Ge3 Sb8 Si3 (Pm) by PBEsol → volume of the unit cell 446.9 Å³, number of atoms in the cell 14
alpha-silver metavanadate by r2SCAN → cell volume V (Z = 8) 577.2 Å³, volume per atom 14.43 Å³
In2 Se1 Te1 (R3m) by PBE+D3(BJ) → unit cell volume (hexagonal axes) 382.6 Å³, number of atoms in the cell 12
Mo1 N2 Nb1 Ti2 (Imm2) by PET-OMAD-S (machine-learned potential) → cell volume (12 atoms) 149.0 Å³
PdNiGe2 (P21/m) by SevenNet-l3i5 (machine-learned potential) → conventional cell volume (Z = 2) 122.0 Å³, volume per atom 15.26 Å³
Ce1 Ir1 Si2 (Cmcm) by r2SCAN → cell volume 297.3 Å³, number of atoms in the cell 16
Al1 Ga1 Sb2 (Pmm2) by PBEsol → volume of the unit cell 346.3 Å³, number of formula units Z 3
Pb5 S2 Te4 Zn1 (Cm) by PBEsol → cell volume (Z = 2) 758.4 Å³
La2 Mo1 O6 (C2/c) by r2SCAN+U → cell volume V 1062 Å³, number of atoms in the cell 72
Mg2ScSbO6 (R3) by r2SCAN → volume of the conventional unit cell (hexagonal axes) 331.5 Å³, number of formula units Z 3
Cu3 Mo1 (Fm-3m) by r2SCAN → unit cell volume (16 atoms) 201.1 Å³
FePd (I41/amd) by PBEsol → unit cell volume 106.0 Å³, number of formula units Z 4
C3 Si2 Ti1 (P3m1) by r2SCAN+D3(BJ)-ATM → unit-cell volume (12 atoms) 133.8 Å³
SrSnF4 (R-3m) by PBE → conventional cell volume (hexagonal axes) 309.4 Å³, number of atoms in the cell 18, volume per atom 17.19 Å³
Mo1 S1 Te3 W1 (Pmc21) by rev-vdW-DF2 → unit-cell volume 285.4 Å³, number of formula units Z 2
Hf2 Mo1 Si2 Ti1 (P21/m) by MACE-MPA-0 (machine-learned potential) → conventional cell volume (12 atoms) 200.8 Å³
Ag1 Ca1 Sn1 (Pnma) by r2SCAN → unit-cell volume (Z = 4) 295.3 Å³, volume per atom 24.61 Å³
Hf1 Mg1 Si1 (P63/mmc) by PBEsol → volume of the unit cell (Z = 2) 104.0 Å³, volume per atom 17.33 Å³
Al7 Hg2 Y3 (R-3m) by r2SCAN → unit cell volume (hexagonal axes) 723.3 Å³, number of formula units Z 3
Ge1 Mn1 O2 (Cmc21) by rev-vdW-DF2 → unit cell volume 216.2 Å³, number of atoms in the cell 16
Cd1 Mg3 S4 (Pmn21) by r2SCAN → unit cell volume (16 atoms) 373.1 Å³
Cd1 F4 Sr1 (R-3m) by PBEsol → unit cell volume (hexagonal axes) 259.4 Å³, number of formula units Z 3
Cd6 S3 Se2 Te1 (P3m1) by Stillinger-Weber (force field) → unit cell volume 325.7 Å³, number of formula units Z 1
double perovskite Ba2YBiO6 (Fm-3m) by r2SCAN → unit-cell volume 636.8 Å³, number of formula units Z 4
Ca2CrO4 (Pna21) by r2SCAN+U → unit cell volume (56 atoms) 714.6 Å³
Ge3 N8 Zr3 (P-6) by PBEsol → cell volume 205.4 Å³, number of formula units Z 1
C8H6Cl2HgN4 (P2/c) by r2SCAN+rVV10 → cell volume V (42 atoms) 487.6 Å³
Al1 In1 P1 Sb1 (Pmm2) by LAK → volume of the unit cell 113.4 Å³, number of atoms in the cell 4
Co5 Mo2 Ni4 W1 (Pmm2) by r2SCAN → unit cell volume 137.1 Å³, number of formula units Z 1
Al2 As1 N1 (F-43m) by PBEsol → unit-cell volume (64 atoms) 1043 Å³, volume per atom 16.30 Å³
Ag1 Au1 Ga4 La2 (Amm2) by HSE06 → unit cell volume (16 atoms) 340.1 Å³, volume per atom 21.25 Å³
Cr1 W3 (Fm-3m) by PET-OMat-S (machine-learned potential) → unit cell volume 241.8 Å³, number of atoms in the cell 16